Calculated properties

* AlTi4C3 (P63/mmc): DFT (r2SCAN) cell volume V (16 atoms) 192.8 Å³
* TaHg2NaF8 (P2/m): hybrid DFT (HSE06) cell volume V 255.7 Å³, number of atoms in the cell 12
* 3R-tantalum disulphide: DFT (LDA) cell volume V (hexagonal axes, 9 atoms) 160.6 Å³, volume per atom 17.85 Å³
* Zn2SrAs2 (P-3m1): DFT-PBEsol cell volume V 108.8 Å³, number of atoms in the cell 5
* Sr2ZrSnO6 (Pmm2): DFT-PBE cell volume V 142.4 Å³, number of atoms in the cell 10
* Co8Pd3 (C2/m): SevenNet-0 (machine-learned potential) cell volume V (22 atoms) 270.9 Å³
* NbTa3 (Fm-3m): SCAN+rVV10 cell volume V 280.6 Å³, number of atoms in the cell 16
* rock-salt NaF (Fm-3m): DFT-PBEsol cell volume V 99.13 Å³, number of formula units Z 4
* Zn3Ta2Zr (P4/mmm): DFT-PBEsol cell volume V (Z = 1) 97.45 Å³
* Mg3Be2Se4Te (Imm2): PET-OMAD-S (machine-learned potential) cell volume V (Z = 2) 458.9 Å³, volume per atom 22.95 Å³
* Rb2NaGaP2 (Ibam): r2SCAN+rVV10 cell volume V 638.6 Å³, number of atoms in the cell 24
* ZnCdMgO3 (P63mc): DFT (r2SCAN) cell volume V (12 atoms) 158.5 Å³
* HgHo2O4 (C2/m): DFT (r2SCAN) cell volume V 407.7 Å³, number of formula units Z 4
* Zn2Ga2InAlO8 (C2/m): PBE+U cell volume V 312.1 Å³, number of formula units Z 2
* delta-tungsten mononitride (P-6m2): optB86b-vdW cell volume V (2 atoms) 20.47 Å³
* CoCaLiH6 (F-43m): DFT (r2SCAN) cell volume V 307.0 Å³, number of atoms in the cell 36
* Ru2KB2 (I4/mmm): DFT (r2SCAN) cell volume V (Z = 2) 182.9 Å³
* Hf3Si3N8 (P-6): PET-MAD-S 1.6+D3(BJ) (machine-learned potential) cell volume V (14 atoms) 185.8 Å³, volume per atom 13.27 Å³
* AlGaO3 (R-3): MACE-MPA-0+D3(BJ) (machine-learned potential) cell volume V (hexagonal axes, 30 atoms) 275.3 Å³
* PtCu5Zn3 (Imm2): DFT (r2SCAN) cell volume V (18 atoms) 226.3 Å³
* Al2InGaO6 (R3): DFT-PBEsol cell volume V (hexagonal axes) 291.0 Å³, number of formula units Z 3, volume per atom 9.699 Å³
* Cs2ZrO3 (Cmcm): DFT (r2SCAN) cell volume V (Z = 4) 522.2 Å³
* Al6Rh8CsTe2 (P4/mmm): DFT (r2SCAN) cell volume V (17 atoms) 299.4 Å³
* CdGeSiO5 (C2/c): hybrid DFT (HSE06) cell volume V 339.8 Å³, number of atoms in the cell 32
* Zr6O11 (Pmm2): DFT (r2SCAN) cell volume V (Z = 1) 201.8 Å³
* delta-hafnium(III) nitride: MS2 cell volume V 91.44 Å³, number of formula units Z 4, volume per atom 11.43 Å³
* NiRbO2 (Cmcm): DFT (r2SCAN) cell volume V 309.0 Å³, number of formula units Z 4
* FeRb2O3 (C2/m): r2SCAN+U cell volume V (24 atoms) 463.2 Å³, volume per atom 19.30 Å³
* In4BP3Sb2 (Cm): HSEsol cell volume V 496.6 Å³, number of formula units Z 2
* SnZrPbBaO6 (Pmm2): SevenNet-0 (machine-learned potential) cell volume V (Z = 1) 148.7 Å³
* PdPtTe4 (P-3m1): DFT-PBEsol cell volume V (Z = 1) 144.7 Å³
* Sr3NbFe2O9 (P-3m1): OFR2 cell volume V (15 atoms) 175.8 Å³